Simulation summary

formula & functional & remark & density ρ of the insulating film [g/cc] & optical permittivity of the dielectric \\
\hline
amorphous Sr0.6Ta0.4O1.6 on monolayer MoS2 & r2SCAN & a learned potential made the glass; this method failed its lab check & 5.596 & 3.178 \\
amorphous Zr0.6Si0.4O1.45N0.36 on 4H-SiC & r2SCAN & a learned potential made the glass & 4.093 & 3.920 \\